DFT results

* MgZr₃Au₂NiAl₂ (space group #38): DFT (PBEsol) (remark: without LO-TO splitting) highest Γ-point phonon frequency 347 cm^-1
* monoclinic ZrO2 (space group P21/c), Sr on Zr's site next to interstitial H: DFT (r2SCAN) ε(−/3−) − Ev 3.58 eV
* Ba₂Ag₅Zn₄ (space group #12): DFT (r2SCAN) reflectance at a wavelength of 450 nm 60 %, reflectance at a wavelength of 550 nm 64 %, reflectance at a wavelength of 633 nm 67 %, reflectance at a wavelength of 650 nm 68 %
* LuNiO3 (space group Imma): hybrid DFT (HSE06) theoretical bandgap energy 0.00 eV
* Ge₂SiAs₃ (space group #12): r2SCAN+D4 density 4.67 g/cm^3, E_hull (compound itself excluded from the hull) 3 meV/atom
* LiOsCl₆ (space group #12), neutral Cl on the Li site, calculated in a cell of 32 atoms: hybrid DFT (HSE06) theoretical widest DOS gap near the Fermi level EF 1.794 eV, theoretical energy separation between the highest filled and lowest empty states 1.794 eV, net spin magnetic moment per cell 0.000 μ_B, largest single-site spin moment (m_max) 1.844 μ_B
* orthorhombic Ru₄Si₃(001)/body-centered tetragonal In(001) stack: r2SCAN+rVV10 work of separation (WoS) 2.38 J m⁻², minimum distance across the interface d_min 2.70 Å, junction contact potential 0.50 eV
* CuGa₃As₂Se₂ (space group #115), 300 K: DFT (r2SCAN) frequency ω at which the normalized cumulative κL of 100 nm grains reaches 50% 68 cm^-1, frequency ω at which the normalized cumulative κL of 100 nm grains reaches 90% 115 cm^-1